Computed values

DFT-PBE run on BiAuBa2 (Fm-3m) finished: mass density = 7.67 g cm⁻³, cohesive energy per atom = 3.23 eV per atom
DFT (r2SCAN) run on NaKTeS2 (Pmn21) finished: mass density = 3.05 g cm⁻³, cohesive energy per atom = 2.88 eV per atom